First-principles data

Task: estimate the r2SCAN+rVV10 result for La6PTe3S2 (space group C2/m, No. 12).
Answer: states at the Fermi level per eV per atom of its element (La 5d) 0.56, states at the Fermi level per eV per atom of its element (La 4f) 0.10, states at the Fermi level per eV per atom of its element (P 3p) 0.049, states at the Fermi level per eV per atom of its element (Te 5s) 0.002, states at the Fermi level per eV per atom of its element (Te 5p) 0.058 and states at the Fermi level per eV per atom of its element (S 3p) 0.032

Task: estimate the DFT-r2SCAN result for Hf5Zr3 (space group Pmm2, No. 25).
Answer: states at the Fermi level per eV per atom of its element (Hf 5d) 0.55 and states at the Fermi level per eV per atom of its element (Zr 4d) 0.69

Task: estimate the r2SCAN+rVV10 result for Ba2Au4SnSb3 (space group P-4m2).
Answer: states at the Fermi level per eV per atom of its element (Ba 5d) 0.22, states at the Fermi level per eV per atom of its element (Au 5d) 0.095, states at the Fermi level per eV per atom of its element (Sn 5s) 0.025, states at the Fermi level per eV per atom of its element (Sn 5p) 0.41, states at the Fermi level per eV per atom of its element (Sb 5s) 0.027 and states at the Fermi level per eV per atom of its element (Sb 5p) 0.36

Q: What does DFT-r2SCAN give for Y3Au3Zn8 (space group C2/m, No. 12)?
A: The states at the Fermi level per eV per atom of its element (Y 4d) is 1.06, the states at the Fermi level per eV per atom of its element (Au 5d) is 0.069 and the states at the Fermi level per eV per atom of its element (Zn 3d) is 0.009.